compound  symmetry  case  method  remark  result
IGZO (ZnInGaO4)  R3m  Fe-for-Ga substitution  HSE  -  no-phonon line energy for electron trapping by the defect in charge state +1 2.39 eV; reorganization energy for electron capture by the q = +1 defect 0.97 eV; mean phonon energy of the q → q − 1 electron-capture transition with q = +1 82 meV; HR factor S, lower limit (e⁻ capture, charge state +1) 11.7; classical CC-diagram barrier to nonradiative electron trapping by a defect of charge +1 0.53 eV; luminescence band maximum for radiative capture of an electron by the defect with charge +1 1.43 eV
SrSnV2O8  C2/c  Si on V's site  r2SCAN with HSE06 band edges  -  no-phonon line energy for electron trapping by the defect in charge state 0 3.18 eV; reorganization energy for electron capture by the q = 0 defect 1.21 eV; mean phonon energy of the q → q − 1 electron-capture transition with q = 0 65 meV; HR factor S, lower limit (e⁻ capture, charge state 0) 18.6; classical CC-diagram barrier to nonradiative electron trapping by a defect of charge 0 0.79 eV; luminescence band maximum for radiative capture of an electron by the defect with charge 0 1.96 eV
CaSc2TiO6  R3  Mn on Sc's site, site 3a at 0 0 0.22  r2SCAN with HSE06 band edges  further charges may be stable  no-phonon line energy for hole trapping by the defect in charge state 0 2.95 eV; relaxation energy for hole capture in charge state 0 1.28 eV; mean phonon energy of the q → q + 1 hole-capture transition with q = 0 57 meV; lower bound to the Huang-Rhys S factor for hole capture at a centre in charge state 0 22.4; ΔEb (classical, nonradiative hole capture, q = 0) 0.54 eV; peak emission energy Eem for hole capture at charge 0 (if radiative) 1.67 eV
double perovskite NbDySr2O6  -  O vacancy defect, 4e site (0.18, 0.02, 0.27)  r2SCAN with HSE06 band edges  further charges may be stable  no-phonon line energy for hole trapping by the defect in charge state +1 3.54 eV; relaxation energy for hole capture in charge state +1 1.06 eV; mean phonon energy of the q → q + 1 hole-capture transition with q = +1 53 meV; lower bound to the Huang-Rhys S factor for hole capture at a centre in charge state +1 20.2; ΔEb (classical, nonradiative hole capture, q = +1) 1.44 eV; peak emission energy Eem for hole capture at charge +1 (if radiative) 2.48 eV
Ca3WO6  P21/c  interstitial Ca  HSE  further charges may be stable  no-phonon line energy for hole trapping by the defect in charge state +1 4.04 eV; relaxation energy for hole capture in charge state +1 1.04 eV; mean phonon energy of the q → q + 1 hole-capture transition with q = +1 78 meV; lower bound to the Huang-Rhys S factor for hole capture at a centre in charge state +1 13.2; ΔEb (classical, nonradiative hole capture, q = +1) 2.17 eV; peak emission energy Eem for hole capture at charge +1 (if radiative) 3.00 eV
MgSO4·H2O  C2/c  Cu-for-Mg substitution  r2SCAN with HSE06 band edges  -  no-phonon line energy for hole trapping by the defect in charge state -1 4.36 eV; relaxation energy for hole capture in charge state -1 1.18 eV; mean phonon energy of the q → q + 1 hole-capture transition with q = -1 97 meV; lower bound to the Huang-Rhys S factor for hole capture at a centre in charge state -1 12.1; ΔEb (classical, nonradiative hole capture, q = -1) 2.16 eV; peak emission energy Eem for hole capture at charge -1 (if radiative) 3.19 eV
brannerite-type ZnV2O6  C2/m  interstitial O  r2SCAN with HSE06 band edges  further charges may be stable  no-phonon line energy for electron trapping by the defect in charge state +2 2.40 eV; reorganization energy for electron capture by the q = +2 defect 0.90 eV; luminescence band maximum for radiative capture of an electron by the defect with charge +2 1.50 eV; FWHM at room temperature of the luminescence from electron capture by a centre of charge +2 0.60 eV
Ga2Pr4O9  P21/c  O vacancy defect, 4e site (0.42, 0.0, 0.11)  r2SCAN with HSE06 band edges  further charges may be stable  no-phonon line energy for hole trapping by the defect in charge state +1 3.46 eV; relaxation energy for hole capture in charge state +1 0.95 eV; mean phonon energy of the q → q + 1 hole-capture transition with q = +1 43 meV; lower bound to the Huang-Rhys S factor for hole capture at a centre in charge state +1 21.9; ΔEb (classical, nonradiative hole capture, q = +1) 1.68 eV; peak emission energy Eem for hole capture at charge +1 (if radiative) 2.52 eV